We ran r2SCAN+rVV10 on Sc4Te5S (#12) and found that its unit cell volume (20 atoms) is 552.2 Å³.
We ran r²SCAN on ZnCu2CaBa2O6 (#123) and found that its cell volume is 185.6 Å³ and its number of atoms in the cell is 12.
When Al2Ga2PAs2Sb (P2) is calculated with GFN1-xTB (tight binding), the volume of the conventional unit cell is 188.3 Å³ and the number of atoms in the cell is 8.
We ran GGA-PBEsol on LaBaNO (#160) and found that its unit cell volume (hexagonal axes, 12 atoms) is 232.3 Å³.
We ran r²SCAN on Fe3Na7O4S4 (#81) and found that its unit cell volume (Z = 1) is 302.0 Å³ and its volume per atom is 16.78 Å³.
When InB3N4 (#6) is calculated with rev-vdW-DF2, the volume of the conventional unit cell (8 atoms) is 70.23 Å³ and the volume per atom is 8.778 Å³.
When FeSi-type OsSi (P213) is calculated with GGA-PBEsol, the volume of the conventional unit cell (Z = 4) is 107.1 Å³.
When Zr2NO (#166) is calculated with SevenNet-0 (machine-learned potential), the conventional cell volume (hexagonal axes) is 147.3 Å³ and the number of atoms in the cell is 12.
When RuBiS (#61) is calculated with r²SCAN, the conventional cell volume is 467.0 Å³ and the number of formula units Z is 8.
When LaAgO2 (P3m1) is calculated with r²SCAN, the unit cell volume is 69.72 Å³ and the number of formula units Z is 1.
When Ge11C (#156) is calculated with GGA-PBE, the cell volume V is 262.8 Å³ and the number of formula units Z is 1.
We ran SOGGA on WMoO4 (Imm2) and found that its conventional cell volume (12 atoms) is 201.8 Å³ and its volume per atom is 16.82 Å³.
We ran r2SCAN+rVV10 on ZnFe4Ta2Ge (#123) and found that its unit cell volume is 104.6 Å³ and its number of atoms in the cell is 8.
When half-Heusler NiTiSi is calculated with PET-MAD-S 1.6 (machine-learned potential), the volume of the unit cell is 169.4 Å³ and the number of atoms in the cell is 12.
When LiAgF6 (R-3) is calculated with r2SCAN+rVV10, the unit cell volume (hexagonal axes) is 273.6 Å³ and the number of formula units Z is 3.
When AlMg2Li4Si (#115) is calculated with HSE, the cell volume V is 136.6 Å³ and the number of atoms in the cell is 8.
We ran HSE on luzonite Ga3AlAs4 (P-43m) and found that its cell volume V is 183.5 Å³ and its number of atoms in the cell is 8.
When Ni5Ir4 (#139) is calculated with r²SCAN, the unit cell volume (18 atoms) is 220.6 Å³ and the volume per atom is 12.26 Å³.
We ran r2SCAN+D3(BJ) on In6TeS2Se3 (#8) and found that its volume of the unit cell (24 atoms) is 713.4 Å³.
We ran r²SCAN on InYb (#221) and found that its unit-cell volume is 53.40 Å³ and its number of formula units Z is 1.
We ran PBEsol, at 300 K with vibrations, on the crystal relaxed again in that on AlSb (#216) and found that its unit-cell volume (Z = 4) is 234.8 Å³ and its volume per atom is 29.35 Å³.
We ran GGA-PBEsol on RhMg2 (#189) and found that its volume of the unit cell is 149.8 Å³ and its number of atoms in the cell is 9.
We ran PBE+U on Tl3Mn5O14 (#157) and found that its unit cell volume is 335.9 Å³, its number of formula units Z is 1 and its volume per atom is 15.27 Å³.
We ran MACE-MPA-0+D3(BJ) (machine-learned potential) on CdSc2O4 (Fd-3m) and found that its conventional cell volume is 728.9 Å³, its number of atoms in the cell is 56 and its volume per atom is 13.02 Å³.